r²SCAN+rVV10 with HSE06 band edges predicts that La on Ge's site in alpha-GeTe [R3m] (in the growth that favours it most) (remark: further charges may be stable) has a charge-state +1 formation energy (E$_F$ at the VB maximum) of 1.31 eV and a charge-state 0 formation energy (E$_F$ at the VB maximum) of 2.04 eV.

r²SCAN with HSE06 band edges gives a selenium substitutional on antimony in cubic Rh$_3$Pa$_3$Sb$_4$ [I-43d, No. 220] (in the growth that favours it most) (remark: further charges may be stable) a charge-state +1 formation energy (E$_F$ at the VB maximum) of 0.20 eV and a charge-state 0 formation energy (E$_F$ at the VB maximum) of 1.09 eV.

r²SCAN with HSE06 band edges predicts that C on O's site in epsilon-Bi2O3 [Pccn] (site 8e at 0.13 0.06 0.83, in the growth that favours it most) (remark: further charges may be stable) has a charge-state -2 formation energy (E$_F$ at the VB maximum) of 9.65 eV.

r²SCAN with HSE06 band edges predicts that an iron substitutional on scandium in CaFe2O4-type Sc$_2$SrO$_4$ (site 4c at 0.07 0.25 0.39, in the growth that favours it most) (remark: further charges may be stable) has a charge-state 0 formation energy (E$_F$ at the VB maximum) of 0.64 eV, a charge-state -1 formation energy (E$_F$ at the VB maximum) of 3.92 eV, a charge-state -2 formation energy (E$_F$ at the VB maximum) of 9.10 eV and a charge-state -3 formation energy (E$_F$ at the VB maximum) of 14.81 eV.

r²SCAN with HSE06 band edges predicts that interstitial H in BaAl2Ge2O8 [C2/c] (in the growth that favours it most) has a charge-state +1 formation energy (E$_F$ at the VB maximum) of -2.33 eV, a charge-state 0 formation energy (E$_F$ at the VB maximum) of 2.48 eV and a charge-state -1 formation energy (E$_F$ at the VB maximum) of 6.19 eV.

r²SCAN with HSE06 band edges predicts that a hydrogen interstitial defect in monoclinic AgGeSiP$_3$ [Cm, No. 8] (in the growth that favours it most) (remark: further charges may be stable) has a charge-state +1 formation energy (E$_F$ at the VB maximum) of 1.25 eV and a charge-state -1 formation energy (E$_F$ at the VB maximum) of 1.65 eV.

r²SCAN with HSE06 band edges gives Mn on Li's site in ilmenite-type LiNbO3 [R-3] (in the growth that favours it most) (remark: further charges may be stable) a charge-state +6 formation energy (E$_F$ at the VB maximum) of -9.92 eV, a charge-state +5 formation energy (E$_F$ at the VB maximum) of -9.79 eV, a charge-state +4 formation energy (E$_F$ at the VB maximum) of -9.39 eV, a charge-state +3 formation energy (E$_F$ at the VB maximum) of -8.96 eV, a charge-state +2 formation energy (E$_F$ at the VB maximum) of -6.69 eV and a charge-state +1 formation energy (E$_F$ at the VB maximum) of -4.03 eV.

r²SCAN with HSE06 band edges predicts that Sc on Cu's site in delafossite CuScO2 [R-3m] (in the growth that favours it most) has a charge-state -4 formation energy (E$_F$ at the VB maximum) of 19.48 eV.

r²SCAN+rVV10 with HSE06 band edges predicts that a cesium-on-potassium antisite in cubic K$_2$CsSb (in the growth that favours it most) has a charge-state 0 formation energy (E$_F$ at the VB maximum) of 0.09 eV.

r²SCAN with HSE06 band edges gives an iron substitutional on magnesium in trigonal CdMg$_2$O$_3$ [P-3m1, No. 164] (in the growth that favours it most) a charge-state +2 formation energy (E$_F$ at the VB maximum) of -3.24 eV and a charge-state +1 formation energy (E$_F$ at the VB maximum) of -2.35 eV.

r²SCAN with HSE06 band edges gives S on F's site in YF3 [P63/m] (in the growth that favours it most) (remark: further charges may be stable) a charge-state +3 formation energy (E$_F$ at the VB maximum) of -7.47 eV, a charge-state +2 formation energy (E$_F$ at the VB maximum) of -4.81 eV, a charge-state +1 formation energy (E$_F$ at the VB maximum) of -1.58 eV, a charge-state 0 formation energy (E$_F$ at the VB maximum) of 2.52 eV and a charge-state -1 formation energy (E$_F$ at the VB maximum) of 7.73 eV.

r²SCAN+rVV10 with HSE06 band edges predicts that Ge on As's site in ScAsS3 [Pnma] (in the growth that favours it most) (remark: further charges may be stable) has a charge-state +1 formation energy (E$_F$ at the VB maximum) of 0.81 eV, a charge-state 0 formation energy (E$_F$ at the VB maximum) of 1.23 eV and a charge-state -1 formation energy (E$_F$ at the VB maximum) of 1.50 eV.